Compound & Space group & Functional & Result \\
\hline
Al$_{2}$PBi & R3m, No. 160 & DFT-PBE & unit-cell volume (hexagonal axes) 318.3 Å³; number of formula units Z 3; volume per atom 26.52 Å³ \\
Hg3(BO3)2 & R-3c & r2SCANh & unit-cell volume (hexagonal axes, 66 atoms) 916.7 Å³; volume per atom 13.89 Å³ \\
SnRuBa$_{2}$O$_{6}$ & Fm$\bar{3}$m, No. 225 & DFT-PBEsol & unit-cell volume (40 atoms) 540.7 Å³ \\
K2VBr2Cl4 & I4/m & r2SCAN+U+rVV10 & unit-cell volume 477.4 Å³; number of atoms in the cell 18 \\
GaIrLa & P4/nmm, No. 129 & DFT (r2SCAN) & unit-cell volume (Z = 2) 135.5 Å³ \\
Sc$_{16}$Zn$_{7}$RaO$_{32}$ & Cm, No. 8 & r2SCANh & unit-cell volume (112 atoms) 1372 Å³ \\
GaSe & Fm-3m & hybrid DFT (HSE06) & unit-cell volume (8 atoms) 163.5 Å³ \\
Sn$_{3}$RuCo$_{2}$Sc$_{3}$ & P$\bar{6}$2m, No. 189 & DFT (r2SCAN) & unit-cell volume (9 atoms) 162.2 Å³ \\
Ni$_{2}$Co & Cmcm, No. 63 & HSE03 & unit-cell volume 133.7 Å³; number of atoms in the cell 12 \\
Ba5PdAu2N & Cmc21 & DFT (r2SCAN) & unit-cell volume 1219 Å³; number of formula units Z 4; volume per atom 33.87 Å³ \\
antifluorite dicalcium germanide & - & DFT (r2SCAN) & unit-cell volume 368.9 Å³; number of formula units Z 4 \\
CuAl2-type In$_{2}$Ag & - & SevenNet-0 (machine-learned potential) & unit-cell volume 282.8 Å³; number of formula units Z 4 \\
NaLiHgO2 & Cccm & DFT (r2SCAN) & unit-cell volume 342.0 Å³; number of formula units Z 4 \\
TiHfS$_{6}$ & Pm, No. 6 & rVV10 & unit-cell volume (8 atoms) 160.8 Å³; volume per atom 20.10 Å³ \\
CaPbS$_{2}$ & R$\bar{3}$m, No. 166 & WC & unit-cell volume (hexagonal axes) 294.4 Å³; number of atoms in the cell 12 \\
Sn$_{7}$Si & R3m, No. 160 & DFT (r2SCAN) & unit-cell volume (hexagonal axes) 798.8 Å³; number of formula units Z 3 \\
ZrICl$_{2}$ & Pmmn, No. 59 & r2SCAN+rVV10 & unit-cell volume 505.6 Å³; number of atoms in the cell 16 \\
SeBr$_{3}$ & Cm, No. 8 & PET-OMAD-S+D3(BJ) (machine-learned potential) & unit-cell volume (Z = 4) 443.9 Å³ \\
GaNi$_{2}$LaSi & I4mm, No. 107 & DFT (r2SCAN) & unit-cell volume 170.1 Å³; number of atoms in the cell 10 \\
BaZn2GaSn & I4mm & DFT (r2SCAN) & unit-cell volume 237.7 Å³; number of atoms in the cell 10; volume per atom 23.77 Å³ \\
LiSbO$_{2}$ & P2$_{1}$/c, No. 14 & r2SCAN+rVV10 & unit-cell volume (Z = 8) 473.3 Å³; volume per atom 14.79 Å³ \\
GaCsOI$_{2}$ & Pbcm, No. 57 & DFT (r2SCAN) & unit-cell volume (Z = 4) 709.4 Å³ \\
HfSiS & P4/nmm, No. 129 & PET-MAD-S 1.6 (machine-learned potential) & unit-cell volume 99.37 Å³; number of formula units Z 2 \\
TeSe$_{5}$ & C2, No. 5 & r2SCAN+rVV10 & unit-cell volume (12 atoms) 334.9 Å³ \\
Au$_{2}$TaMg & P4/mmm, No. 123 & OFR2 & unit-cell volume 68.12 Å³; number of atoms in the cell 4 \\
clinoatacamite (copper oxychloride) & - & DFT (r2SCAN) & unit-cell volume (Z = 4) 377.3 Å³; volume per atom 10.48 Å³ \\
BiLaO$_{3}$ & R3c, No. 161 & r2SCAN+rVV10 & unit-cell volume (hexagonal axes) 497.7 Å³; number of formula units Z 6; volume per atom 16.59 Å³ \\
ZrCo$_{4}$Cu$_{3}$O$_{12}$ & Immm, No. 71 & r2SCAN+U & unit-cell volume (40 atoms) 355.6 Å³; volume per atom 8.890 Å³ \\
Au7Ga & Fm-3m & DFT (r2SCAN) & unit-cell volume 556.0 Å³; number of atoms in the cell 32; volume per atom 17.38 Å³ \\
Si3GeS8 & P1 & HSE06+D3(BJ) & unit-cell volume (12 atoms) 266.3 Å³ \\
CuCo$_{2}$Ti$_{2}$ & P4/mbm, No. 127 & PET-OMat-S (machine-learned potential) & unit-cell volume (10 atoms) 132.6 Å³ \\
AlGaPd$_{2}$ & P2$_{1}$, No. 4 & DFT (r2SCAN) & unit-cell volume 116.3 Å³; number of formula units Z 2; volume per atom 14.54 Å³ \\